Calculated properties

rhombohedral La2ZnSnO6 (space group No. 148)
functional: DFT-r2SCAN
O NQCC (absolute value): 3.22 MHz
highest O NQR frequency: 0.946 MHz

HfTiPdAu (space group P4mm)
functional: DFT-r2SCAN
Ti NQCC (absolute value): 10.4 MHz
highest Ti NQR frequency: 2.23 MHz
electric field gradient (EFG) V_zz at palladium nuclei: -8.59 ×10²¹ V/m²
EFG asymmetry parameter η at the Pd site: 0.00
Pd NQCC (absolute value): 137 MHz
highest Pd NQR frequency: 41.1 MHz

Cs4SrGe3Se9 (space group R3)
functional: r2SCAN+rVV10
Ge NQCC (absolute value): 27.0 MHz
highest Ge NQR frequency: 4.14 MHz

CoPd5As (space group P4/mmm)
functional: DFT-r2SCAN
As NQCC (absolute value): 5.45 MHz
highest As NQR frequency: 2.72 MHz

tetragonal Cs2SrH4 (space group No. 139)
functional: r2SCAN+rVV10
Sr NQCC (absolute value): 1.72 MHz
highest Sr NQR frequency: 0.286 MHz

tetragonal La2CuAgAs2O2 (space group No. 115)
functional: DFT-r2SCAN
As NQCC (absolute value): 16.3 MHz
highest As NQR frequency: 8.17 MHz

LaCu2GaSi (space group P4/nmm)
functional: DFT-r2SCAN
Ga NQCC (absolute value): 24.9 MHz
highest Ga NQR frequency: 12.4 MHz
electric field gradient (EFG) V_zz at silicon nuclei: 1.02 ×10²¹ V/m²
EFG asymmetry parameter η at the Si site: 0.00

rhombohedral Ba2SrMg9 (space group No. 166)
functional: DFT-r2SCAN
Sr NQCC (absolute value): 12.5 MHz
highest Sr NQR frequency: 2.09 MHz

L-cysteine form I (C3H7NO2S)
functional: r2SCAN+rVV10
S NQCC (absolute value): 38.0 MHz
highest S NQR frequency: 20.6 MHz

orthorhombic TaVIrPt (space group No. 47)
functional: DFT-r2SCAN
V NQCC (absolute value): 0.526 MHz
highest V NQR frequency: 0.109 MHz

Sc8Co2Ru (space group C2/m)
functional: DFT-r2SCAN
Ru NQCC (absolute value): 61.3 MHz
highest Ru NQR frequency: 17.1 MHz

triclinic C16H12ClFO3S (space group No. 2)
functional: r2SCAN+rVV10
Cl NQCC (absolute value): 68.9 MHz
highest Cl NQR frequency: 34.5 MHz
electric field gradient (EFG) V_zz at fluorine nuclei: 27.3 ×10²¹ V/m²
EFG asymmetry parameter η at the F site: 0.21

orthorhombic TaV5S2 (space group No. 71)
functional: DFT-r2SCAN
S NQCC (absolute value): 2.53 MHz
highest S NQR frequency: 1.37 MHz

tetragonal Sc5Mg2Pt2In (space group No. 127)
functional: DFT-r2SCAN
In NQCC (absolute value): 131 MHz
highest In NQR frequency: 21.8 MHz

rhombohedral La2NF (space group No. 166)
functional: DFT-r2SCAN
N NQCC (absolute value): 0.182 MHz
highest N NQR frequency: 0.137 MHz
electric field gradient (EFG) V_zz at fluorine nuclei: -0.03 ×10²¹ V/m²

Cs2RbGaO3 (space group C2/m)
functional: DFT-r2SCAN
Ga NQCC (absolute value): 35.1 MHz
highest Ga NQR frequency: 17.6 MHz

orthorhombic Pd3Cu2B (space group No. 65)
functional: DFT-r2SCAN
B NQCC (absolute value): 0.401 MHz
highest B NQR frequency: 0.220 MHz

triclinic CsGaUO2(PO4)2 (space group No. 2)
functional: DFT-r2SCAN
Ga NQCC (absolute value): 9.09 MHz
highest Ga NQR frequency: 4.81 MHz
electric field gradient (EFG) V_zz at uranium nuclei: 96.0 ×10²¹ V/m²
EFG asymmetry parameter η at the U site: 0.06

orthorhombic Ti2Pd8Ge (space group No. 71)
functional: DFT-r2SCAN
Ge NQCC (absolute value): 33.1 MHz
highest Ge NQR frequency: 5.24 MHz

tetragonal CsLi2BaCl5 (space group No. 123)
functional: r2SCAN+rVV10
Li NQCC (absolute value): 0.0067 MHz
highest Li NQR frequency: 0.0033 MHz
electric field gradient (EFG) V_zz at barium nuclei: -2.41 ×10²¹ V/m²
EFG asymmetry parameter η at the Ba site: 0.00
Ba NQCC (absolute value): 13.7 MHz
highest Ba NQR frequency: 6.87 MHz

SrGe2Br6 (space group P21/c)
functional: r2SCAN+rVV10
Ge NQCC (absolute value): 15.7 MHz
highest Ge NQR frequency: 2.62 MHz

tetragonal Ti2TaCo3 (space group No. 123)
functional: DFT-r2SCAN
Ta NQCC (absolute value): 332 MHz
highest Ta NQR frequency: 71.0 MHz

Cs2Li2NpSe4 (space group C2/m)
functional: r2SCAN+rVV10
Li NQCC (absolute value): 0.045 MHz
highest Li NQR frequency: 0.024 MHz

CoSb2O6 (space group P42/mnm)
functional: r2SCAN+U
Sb NQCC (absolute value): 52.9 MHz
highest Sb NQR frequency: 15.3 MHz